First-principles data

monoclinic Zr₆Ni₂N [C2/m]
functional: r2SCAN meta-GGA
incompressibility: 128 GPa

tetragonal Cu₂MgGeSe₄ [I4̄2m], (101) slab, outermost layer Se, subsurface Ge, from the bulk band edges
functional: r2SCAN meta-GGA
surface ionization energy: 5.40 eV

monoclinic MgAg₄Zn₂Ga₂ [C2/m]
functional: r2SCAN meta-GGA
stiffness matrix element C46: -3.9 GPa

NaPu(CO3)2 [Pmc21]
functional: r2SCAN+U
energy above the convex hull: 0.0 meV/atom
D_calc: 5.54 g/cm³

FePtNi [P-6m2]
functional: MACE-MPA-0 (machine-learned potential)
Voigt–Reuss–Hill shear modulus: 80.75 GPa
E_Hill: 213.5 GPa
C11: 332.5 GPa
C12: 151.2 GPa
C13: 112.8 GPa
C33: 379.7 GPa

tetragonal BaMg₂H₆ [P4/mmm]
functional: r2SCAN meta-GGA
ΔHf: -0.40 eV/atom

tetragonal Fr₂HgF₂Cl₂ [I4/mmm], (100) slab, 12.4 Å film
functional: HSE06 hybrid DFT
surface energy per unit area: 0.16 J m-2

cubic ZrTi₂H₄ [Fd3̄m]
functional: r2SCAN meta-GGA
EFG asymmetry parameter η at the H site: 0.00
absolute value of the nuclear quadrupole coupling constant of hydrogen: 0.020 MHz
H NQR frequency ν_NQR (highest line): 0.015 MHz

cubic Na₂PtH₆ [Fm3̄m], Cd_Na, in equilibrium with the phases into which the crystal would decompose
functional: r2SCAN with HSE06 band edges
remark: further charges may be stable
formation energy at the VBM for charge state +1: -1.07 eV
formation energy at the VBM for charge state 0: 2.57 eV
formation energy at the VBM for charge state -1: 7.97 eV

rhombohedral PbNb₂O₆ [R3m]
functional: r2SCAN meta-GGA
electronic band gap at the r2SCAN level without SOC: 3.12 eV

rhombohedral Na₂ZrBr₆ [R3̄]
functional: r2SCAN+rVV10
Zr–Br nearest-neighbor distance: 2.64 Å
Na–Br nearest-neighbor distance: 2.92 Å

tetragonal WOCl₃ [P4₂/mnm]
functional: r2SCAN+U+rVV10
axial strain εa (%) at a volume strain of 1%: 0.49
Δc/c (%) per 1% ΔV/V: 0.02